When TaNbN2 (Pc, monoclinic) is calculated with PET-OMAD-S (machine-learned potential), the unit cell volume is 85.33 Å³ and the number of atoms in the cell is 8.
We ran PBE on Ti3Cr2Al2C3 (R-3m, rhombohedral) and found that its unit cell volume (hexagonal axes, Z = 3) is 363.3 Å³ and its volume per atom is 12.11 Å³.
When Cu5GaO3S (P-3m1, trigonal) is calculated with r2SCAN+rVV10, the unit cell volume is 537.6 Å³ and the number of formula units Z is 4.
When 4H-ZnS (P63mc) is calculated with PBEsol, the unit cell volume (Z = 4) is 154.1 Å³.
We ran r2SCAN on CoIr3 (Cmmm) and found that its unit cell volume (Z = 2) is 108.6 Å³.
We ran r2SCAN on BaCo2AsP (I4mm, tetragonal) and found that its unit cell volume (Z = 2) is 187.4 Å³ and its volume per atom is 18.74 Å³.
When RuPt (P4/mmm, tetragonal) is calculated with vdW-DF3-opt2, the unit cell volume is 28.79 Å³ and the number of atoms in the cell is 2.
When CdSiAs2 (cadmium silicon diarsenide) (Pna2_1, orthorhombic) is calculated with r2SCAN, the unit cell volume is 384.2 Å³, the number of formula units Z is 4 and the volume per atom is 24.01 Å³.
We ran SevenNet-l3i5 (machine-learned potential) on Zr7Ni6 (R-3m, rhombohedral) and found that its unit cell volume (hexagonal axes) is 663.5 Å³, its number of formula units Z is 3 and its volume per atom is 17.01 Å³.
When monoclinic aluminium niobate is calculated with HSE06, the unit cell volume (24 atoms) is 280.1 Å³ and the volume per atom is 11.67 Å³.
We ran r2SCAN+rVV10 on Cs8Hf5O2H2F30 (P-1, triclinic) and found that its unit cell volume is 799.0 Å³ and its number of atoms in the cell is 47.
We ran LDA on Ga2AlSb3 (P3m1) and found that its unit cell volume is 168.8 Å³, its number of formula units Z is 1 and its volume per atom is 28.14 Å³.
When MgCu4Si2 (R-3m, rhombohedral) is calculated with r2SCAN, the unit cell volume (hexagonal axes, 21 atoms) is 290.0 Å³.
We ran MACE-MPA-0 (machine-learned potential) on SnGeSi2O8 (P3m1) and found that its unit cell volume (12 atoms) is 251.8 Å³.
When VWO5 (I4mm, tetragonal) is calculated with CHGNet 0.3.0 (machine-learned potential), the unit cell volume (14 atoms) is 243.3 Å³.
When MoB2O6 (Pmn21) is calculated with r2SCAN, the unit cell volume is 216.2 Å³, the number of atoms in the cell is 18 and the volume per atom is 12.01 Å³.
We ran r2SCAN+rVV10 on C11H12O5N2 (P1) and found that its unit cell volume is 273.0 Å³, its number of atoms in the cell is 30 and its volume per atom is 9.100 Å³.
When Pb3Se2Te (Immm, orthorhombic) is calculated with GFN1-xTB (tight binding), the unit cell volume is 328.2 Å³, the number of formula units Z is 2 and the volume per atom is 27.35 Å³.
We ran PBE on alpha-arsenic and found that its unit cell volume (hexagonal axes) is 136.7 Å³ and its number of atoms in the cell is 6.
When Y6LuScO2 (Fm-3m, cubic) is calculated with r2SCAN, the unit cell volume (40 atoms) is 940.2 Å³.
We ran r2SCAN on CaYSn2 (P4/mmm, tetragonal) and found that its unit cell volume is 109.0 Å³ and its number of formula units Z is 1.
We ran GFN1-xTB (tight binding) on anatase titania and found that its unit cell volume is 122.1 Å³ and its number of formula units Z is 4.
We ran r2SCAN on Zr3TiNi2 (Fmm2, orthorhombic) and found that its unit cell volume is 418.8 Å³ and its number of formula units Z is 4.
When Mg7Zn2Al2 (C2/m) is calculated with MACE-MPA-0 (machine-learned potential), the unit cell volume (22 atoms) is 442.4 Å³.